| Crystal | Space group | Functional | N_3d(EF) of Sc in states/(eV·Sc atom) | N_3d(EF) of Cu in states/(eV·Cu atom) | N_5s(EF) of In in states/(eV·In atom) | N_5p(EF) of In in states/(eV·In atom) |
|---|---|---|---|---|---|---|
| In2CuSc | No. 63 | r2SCAN meta-GGA | 0.98 | 0.10 | 0.065 | 0.23 |